First-principles data

[DFT-r2SCAN] Ag2 Al1 Ga1 Se4 in I-42m: volume of the conventional unit cell = 395.3 Å³, number of atoms in the cell = 16
[DFT-PBE] WC-type ZrTe: volume of the conventional unit cell (2 atoms) = 48.50 Å³, volume per atom = 24.25 Å³
[DFT-PBE] Co1 F4 Fe1 in Cmmm: volume of the conventional unit cell = 147.3 Å³, number of formula units Z = 2
[r²SCAN+rVV10] Ba20 Cs1 O20 in Fmmm: volume of the conventional unit cell = 4305 Å³, number of formula units Z = 4
[DFT-PBEsol] Al1 As1 Ga1 Sb1 in R3m: volume of the conventional unit cell (hexagonal axes) = 307.9 Å³, number of formula units Z = 3
[PET-OMAD-S+D3(BJ) (machine-learned potential)] Br4 Mg1 Zn1 in C2/m: volume of the conventional unit cell = 288.8 Å³, number of atoms in the cell = 12
[rigid-ion Morse (force field)] MgZn5O6 in Cm: volume of the conventional unit cell (24 atoms) = 280.8 Å³
[DFT-PBEsol] B19 TiAu martensite: volume of the conventional unit cell = 64.94 Å³, number of atoms in the cell = 4, volume per atom = 16.24 Å³
[PET-MAD-S 1.6+D3(BJ) (machine-learned potential)] RbAgCdTe2 in I-4m2: volume of the conventional unit cell (Z = 2) = 313.0 Å³, volume per atom = 31.30 Å³
[DFT-PBE] O6 Ru1 Sr2 Zr1 in C2/m: volume of the conventional unit cell = 268.9 Å³, number of formula units Z = 2, volume per atom = 13.44 Å³
[DFT-r2SCAN] Ga10 Lu5 O24 Sc1 in I-4c2: volume of the conventional unit cell = 1787 Å³, number of formula units Z = 4
[rev-vdW-DF2] C11 Sn1 in P-6m2: volume of the conventional unit cell = 135.1 Å³, number of formula units Z = 1
[r²SCAN+U] Cs2 Fe2 O13 U3 in R-3m: volume of the conventional unit cell (hexagonal axes, Z = 3) = 1087 Å³
[DFT-PBEsol] C2 Si1 Sn1 in R3m: volume of the conventional unit cell (hexagonal axes) = 156.6 Å³, number of atoms in the cell = 12
[DFT-PBE] Ge1 O7 Si1 Y2 in Pm: volume of the conventional unit cell = 300.5 Å³, number of formula units Z = 2
[DFT-r2SCAN] Pt2 Si3 V1 in Pmc2_1: volume of the conventional unit cell = 171.5 Å³, number of formula units Z = 2
[PET-OMat-S (machine-learned potential)] InGa4Al3Sb8 in R3m: volume of the conventional unit cell (hexagonal axes) = 1482 Å³, number of atoms in the cell = 48
[r²SCAN+rVV10] ZnInAsTe in R3m: volume of the conventional unit cell (hexagonal axes) = 338.9 Å³, number of formula units Z = 3
[SevenNet-l3i5 (machine-learned potential)] ScHf5 in P-62m: volume of the conventional unit cell = 136.2 Å³, number of atoms in the cell = 6
[DFT-r2SCAN] Ge1 O8 Si1 Sn2 in Pmmm: volume of the conventional unit cell = 125.3 Å³, number of formula units Z = 1
[DFT-r2SCAN] As2 K2 P1 Pt4 in I-4m2: volume of the conventional unit cell (Z = 2) = 352.6 Å³
[GFN1-xTB (tight binding)] C1 Ge1 Si10 in Cm: volume of the conventional unit cell = 489.2 Å³, number of atoms in the cell = 24, volume per atom = 20.38 Å³
[rigid-ion Morse (force field)] Ge1 O4 Sn1 in P2/c: volume of the conventional unit cell (12 atoms) = 126.3 Å³, volume per atom = 10.52 Å³
[DFT-PBEsol] Hf1 Pd1 Sb1 in P-62m: volume of the conventional unit cell = 171.0 Å³, number of atoms in the cell = 9